crystal & theory & remark & Cahill-Pohl minimum thermal conductivity at 300 K [W/(m K)] & Cahill-Pohl minimum thermal conductivity at high temperature [W/(m K)] & longitudinal speed of sound [km/s] & transverse speed of sound [km/s] \\
\hline
silicon-nitrogen glass (45 at.% Si and 55 at.% N, 2.805 g/cm3) & r2SCAN+rVV10 & a learned potential made the glass & 1.5 & 2.3 & 9.89 & 5.98 \\
In$_{0.49}$Sn$_{0.37}$Si$_{0.14}$O$_x$ glass & r2SCAN+rVV10 & a learned potential made the glass & 0.92 & 1.0 & 5.04 & 2.58 \\
amorphous Hf36Zr28Y20Sc16 oxide & r2SCAN+rVV10 & a learned potential made the glass & 0.97 & 1.1 & 5.25 & 2.75 \\
Te$_{0.4}$As$_{0.28}$Se$_{0.24}$Sb$_{0.08}$ glass & r2SCAN+rVV10 & a learned potential made the glass; its conductivities tend to be high & 0.25 & 0.25 & 2.21 & 1.17 \\